DFT results

Q: What does r2SCAN+SOC give for a (10-10) slab of Sc3Pt3CuGe2 (P-62m) (thickness t = 5.7 Å) (remark: doubtful: it includes the strain energy of another functional's geometry)?
A: The surface energy is 1.85 J m⁻².

Task: estimate the r²SCAN result for a (0001) slab of Fe3GaGe2 (P6/mmm) (top layer a half-occupied layer of Ge, then Fe3Ga).
Answer: surface energy 1.60 J m⁻²

Task: estimate the r²SCAN result for a (2 1 0) slab of Pd2Ga (Pnma).
Answer: surface energy 1.38 J m⁻²

Q: What does WC give for a (1 1 1) slab of Zr3Sn (Pm-3m) (thickness t = 15.3 Å) (remark: doubtful: it includes the strain energy of another functional's geometry)?
A: The surface energy is 1.51 J m⁻².

Q: What does r2SCAN+rVV10 give for the (103) surface of CdSiSb2 (I-42d)?
A: The surface energy is 0.66 J m⁻².

Q: What does r2SCAN+rVV10 give for a (1 0 0) slab of As2TeSe2 (C2/m)?
A: The surface energy is 0.21 J m⁻².

Task: estimate the r²SCAN result for a (10-10) slab of hexagonal InGaO3.
Answer: surface energy 1.16 J m⁻²

Q: What does r²SCAN give for a (1 1 0) slab of V4Cr5 (I4/mmm) (thickness t = 18.3 Å)?
A: The surface energy is 3.08 J m⁻².

Task: estimate the r²SCAN result for the (20-1) surface of GeSi2S6 (C2/c).
Answer: surface energy 0.25 J m⁻²

Task: estimate the GGA-PBEsol result for a (3 2 0) slab of CdBeS2 (Pna21).
Answer: surface energy 0.49 J m⁻²

Task: estimate the r²SCAN result for the (109) surface of Mn2Ni4Al3 (I4/mmm) (remark: perhaps lowered by a distortion).
Answer: surface energy 1.67 J m⁻²

Q: What does r²SCAN give for the (103) surface of Sc3GeS2 (Immm) (ending in Sc3GeS2 over Sc3GeS2)?
A: The surface energy is 0.72 J m⁻².

Task: estimate the r2SCAN+rVV10 result for the (010) surface of Sr6CoAl2Ta3O18 (Immm) (no spin).
Answer: surface energy 1.77 J m⁻²

Task: estimate the r²SCAN result for the (100) surface of SrBe13 (Fm-3c) (ending in half a plane of Sr over 2 Be).
Answer: surface energy 1.73 J m⁻²

Task: estimate the r2SCAN+U result for a (10-14) slab of ilmenite nickel titanium oxide (R-3) (top layer O, then 2 O).
Answer: surface energy 1.12 J m⁻²

Task: estimate the r²SCAN result for the (010) surface of MgVO3 (Cmcm) (ending in O over MgV).
Answer: surface energy 0.88 J m⁻²

Task: estimate the r²SCAN result for the (310) surface of Nb4Pd5 (I4/mmm).
Answer: surface energy 2.01 J m⁻²

Q: What does r²SCAN give for a (1 2 1) slab of orthorhombic calcium titanium oxide (Pnma)?
A: The surface energy is 1.17 J m⁻².

Task: estimate the r²SCAN result for the (311) surface of ZrNi4In (F-43m).
Answer: surface energy 2.00 J m⁻²

Q: What does r²SCAN give for the (010) surface of SnBiSe3 (P21/m) (6.0 Å film)?
A: The surface energy is 0.36 J m⁻².

Q: What does HSE give for a (1 1 0) slab of Zr3GeO (Cmcm) (thickness t = 13.4 Å) (remark: doubtful: it includes the strain energy of another functional's geometry)?
A: The surface energy is 1.94 J m⁻².

Q: What does r²SCAN give for a (1 0 0) slab of willemite-II silicon nitride?
A: The surface energy is 2.88 J m⁻².
In experiments on Si3N4 (phase not stated), the mean surface energy is 1.8 J/m² (clean powder).

Task: estimate the r²SCAN result for the (11-20) surface of Fe4AlSi3 (R3).
Answer: surface energy 2.12 J m⁻²

Q: What does r2SCAN+rVV10 give for a (0 1 0) slab of Ca2GaSbS5 (Pnma) (remark: perhaps lowered by a distortion)?
A: The surface energy is 0.39 J m⁻².